DFT (r2SCAN) predicts that Na2MgUS4 (space group P2/m) has an electron band mass of 3.00 m₀.

DFT (r2SCAN) gives a neutral missing copper atom in Rb6Cu3Mn2TaSe4S8 (space group Fddd) (Cu-rich chemical potentials) a formation enthalpy of 1.7 eV.

EAM (force field) gives MgTaCu4 (space group F-43m) a volume of 14 Å^3/atom.

DFT (r2SCAN) predicts that Ti5NbC2N4 (space group Amm2) has a density of 5.281 g/cm³, an average nearest-neighbor distance ⟨d_NN⟩ of 2.038 Å, a unit-cell edge length a of 5.690 Å, a length of lattice vector b of 8.682 Å, a unit-cell parameter c of 5.249 Å and a mean first-shell distance ⟨R⟩ for the Ti site of 2.098 Å.

r2SCAN+U predicts that CaCu3(P2O7)2 (space group P21/c) has a spontaneous magnetization of 0.047 T.

r2SCAN+rVV10 predicts that the PdAlTe2 (213) surface (space group I-42d) has a γ_surf of 0.2 J m⁻².

DFT (r2SCAN) gives RhPdCuGa (space group F-43m) a D(E_F) of 0.19 per eV per atom.

DFT (r2SCAN) predicts that AlGaAs2 (110) covered by ZrSi has a γ_int of 0.33 J m⁻².